Simulation summary

[PET-OMAD-S (machine-learned potential)] Cs2TiCl6 (space group Fm-3m): unit cell volume (36 atoms) = 1057 Å³
[r²SCAN] ScF3 (space group R-3c): conventional cell volume (hexagonal axes, Z = 6) = 384.2 Å³
[MACE-MPA-0 (machine-learned potential)] cubic iron (Fe) (space group #225): conventional cell volume (4 atoms) = 41.17 Å³, volume per atom = 10.29 Å³
[rVV10] trigonal Hf2SnPtS8 (space group #156): unit-cell volume (Z = 1) = 264.8 Å³
[GGA-PBEsol] VMoC (space group R3m): volume of the conventional unit cell (hexagonal axes, 9 atoms) = 103.5 Å³
[r2SCAN+U] Bi25FeO40 (space group P23): volume of the unit cell = 1078 Å³, number of atoms in the cell = 66
[r²SCAN] monoclinic Zn2SnSe3S (space group #8): volume of the unit cell = 350.0 Å³, number of atoms in the cell = 14
[rVV10] trigonal Sc2Ge2Se3S2 (space group #164): unit-cell volume (9 atoms) = 207.4 Å³, volume per atom = 23.05 Å³